[SevenNet-0 (machine-learned potential)] ScAg5 (C2/m): cell volume V (Z = 2) = 221.5 Å³
[r2SCAN] hcp Ag: cell volume V (2 atoms) = 34.68 Å³
[r2SCAN] orthorhombic GaAl3N4 (Pmn21, No. 31): cell volume V = 170.2 Å³, number of formula units Z = 2
[SevenNet-0 (machine-learned potential)] CdMg7S5Se3 (P3m1): cell volume V (16 atoms) = 399.1 Å³
[BLYP+U] rhombohedral KUF6 (R-3, No. 148): cell volume V (hexagonal axes, 24 atoms) = 464.3 Å³
[BEEF-vdW] Y5As4Te (Immm): cell volume V (Z = 2) = 516.0 Å³
[PBE+D3(BJ)-ATM] trigonal ordered Na0.5Li0.5S (P3m1, No. 156): cell volume V = 148.8 Å³, number of atoms in the cell = 8, volume per atom = 18.60 Å³
[LDA] cubic CoAl2 (Fm-3m, No. 225): cell volume V (12 atoms) = 171.8 Å³
[r2SCAN+rVV10] SiAsCl (Pnnm): cell volume V (12 atoms) = 289.2 Å³
[PBEsol] rhombohedral WAu5 (R32, No. 155): cell volume V (hexagonal axes) = 300.4 Å³, number of atoms in the cell = 18
[PBE+D3(BJ)] trigonal ZrSnS2Se2 (P-3m1, No. 164): cell volume V = 142.0 Å³, number of formula units Z = 1, volume per atom = 23.67 Å³
[r2SCAN] YFeAl5 (P4/mmm): cell volume V = 122.5 Å³, number of formula units Z = 1